DFT results

| Crystal | Space group | Method | Result |
|---|---|---|---|
| La$_{6}$PdSe$_{5}$ | C2/m | r2SCAN+rVV10 | Se 4p orbital occupancy per atom 4.4; occupied Se 4p band centre relative to E$_{F}$ -4.29 eV |
| MgMoRh$_{6}$ | P4/mmm | DFT-r2SCAN | Mo 4d orbital occupancy per atom 5.0; occupied Mo 4d band centre relative to E$_{F}$ -3.18 eV; Rh 4d orbital occupancy per atom 8.3; occupied Rh 4d band centre relative to E$_{F}$ -2.81 eV |